First-principles data

- trigonal BaSc2S3 (P-3m1), In substituting for Sc, 1/8 substitution: DFT (r2SCAN) substitutional energy 3.6 eV
- Nb4WC2N3 (P3m1), F substituting for C (site 1 of 2), 1 in 8: rev-vdW-DF2 (remark: doubtful: it includes the strain energy of another functional's geometry) substitutional energy -1.9 eV
- Cu2ZnGeTe4 (I-42m), As substituting for Cu, 1 in 8: DFT (r2SCAN) (remark: doubtful) substitutional energy 2.4 eV
- tetragonal FeIr3 (P4/mmm), Cd substituting for Ir (site 1 of 2), 1/24 substitution: DFT (LDA) (remark: doubtful: it includes the strain energy of another functional's geometry) substitutional energy 1.0 eV
- tetragonal ScIrAu2 (P4/mmm), La substituting for Sc, 1/8 substitution: SG4 (remark: doubtful: it includes the strain energy of another functional's geometry) substitutional energy 1.2 eV
- A15 Nb3Al (Pm-3n), Co substituting for Nb, 1 in 24: hybrid DFT (HSE06) substitutional energy 0.7 eV
- rhombohedral PbCd5Se6 (R3), Sb substituting for Se (site 2 of 4), 1/24 substitution: PET-OMat-S+D3(BJ) (machine-learned potential) substitutional energy 1.6 eV
- Ti3Ru8Al5 (I4mm), Ge substituting for Al (site 1 of 5), 1 in 10: r²SCAN+D3(BJ) substitutional energy 0.2 eV
- tetragonal Zr2RhPt3Si4 (P-4m2), W substituting for Zr, 1/8 substitution: mBEEF (remark: doubtful: it includes the strain energy of another functional's geometry) substitutional energy 4.4 eV
- β-PdCu, Zr substituting for Pd, 1/16 substitution: hybrid DFT (HSE06) substitutional energy -1.5 eV
- 2H-WSe2 (P63/mmc), Lu substituting for W, 1 in 8: r²SCAN-L (remark: doubtful: it includes the strain energy of another functional's geometry) substitutional energy -0.4 eV
- pseudobrookite-type MgTi2O5, Co substituting for Ti, 1/12 substitution: DFT (LDA) (remark: doubtful: it includes the strain energy of another functional's geometry) substitutional energy 8.5 eV
- YPd3AuB (P6/mmm), Hf substituting for Y (18-fold site), 1 in 6: PET-OMAD-S (machine-learned potential) substitutional energy 1.5 eV
- RuRhZnSn (F-43m), Ag substituting for Zn, 1 in 8: DFT-PBEsol substitutional energy 1.3 eV
- trigonal SrBi2O6 (P-31m), Ba substituting for Sr, 1/6 substitution: DFT (r2SCAN) substitutional energy 0.1 eV
- tetragonal ScZr5Ru4 (P4/mmm), Ta substituting for Zr (site 3 of 3), 1/20 substitution: OFR2 (remark: doubtful: it includes the strain energy of another functional's geometry) substitutional energy 0.6 eV